Crystal; Space group; Method; Conventional cell volume (hexagonal axes) [Å³]; Number of formula units Z
CaLa2SiO6; R-3; r2SCAN; 371.4; 3